## CSi3 (space group P3m1)
PET-MAD-S 1.6 (machine-learned potential) results
unit cell volume: 58.18 Å³
number of atoms in the cell: 4

## RuAg2Br6 (space group Fm-3m)
SevenNet-l3i5 (machine-learned potential) results
remark: not the ground state
unit cell volume: 983.9 Å³
number of atoms in the cell: 36

## MnFePtNi3 (space group P4mm)
PBEsol results
unit cell volume: 70.97 Å³
number of atoms in the cell: 6

## ordered Mg0.25Hg0.25Zn0.5Te (space group I-42m)
r2SCAN results
unit cell volume: 503.5 Å³
number of atoms in the cell: 16
volume per atom: 31.47 Å³

## WZr2TiN4 (space group Pmm2)
rev-vdW-DF2 results
unit cell volume (8 atoms): 86.39 Å³

## InGa4P5 (space group R3m)
PBEsol results
unit cell volume (hexagonal axes): 641.2 Å³
number of formula units Z: 3

## TaCu2Al3 (space group P4mm)
MACE-MPA-0 (machine-learned potential) results
unit cell volume (Z = 1): 87.51 Å³

## AuAg12Sb3 (space group Fmm2)
r2SCAN results
unit cell volume: 1207 Å³
number of formula units Z: 4

## CaTi2O5 (space group P-1)
SevenNet-0 (machine-learned potential) results
unit cell volume: 204.6 Å³
number of formula units Z: 2
volume per atom: 12.79 Å³

## OsWP4 (space group Cm)
PBE results
unit cell volume: 177.1 Å³
number of atoms in the cell: 12
volume per atom: 14.76 Å³

## PuInNa2Br8 (space group P2/m)
r2SCAN+rVV10 results
unit cell volume: 373.8 Å³
number of formula units Z: 1

## PbAlPt2Li4 (space group I-42d)
r2SCAN results
unit cell volume (32 atoms): 485.4 Å³

## ordered Cu4Sn0.5Ge0.5 (space group P422)
r2SCAN results
unit cell volume: 140.6 Å³
number of atoms in the cell: 10

## NiLiBr4 (space group I-4)
PBEsol results
remark: not the ground state
unit cell volume (Z = 2): 346.2 Å³

## Zn2CdO3 (space group P3m1)
PBE results
unit cell volume: 82.14 Å³
number of formula units Z: 1

## potassium chloride
PBEsol results
unit cell volume: 243.4 Å³
number of formula units Z: 4
volume per atom: 30.42 Å³